First-principles data

C$_{5}$H$_{4}$CdN$_{10}$ (P$\bar{1}$)
functional: r²SCAN+rVV10
elastic constant (C11): 33.7 GPa
elastic constant (C12): 10.0 GPa
elastic constant (C13): 9.2 GPa
elastic constant (C22): 27.2 GPa
elastic constant (C23): 13.3 GPa
elastic constant (C33): 20.6 GPa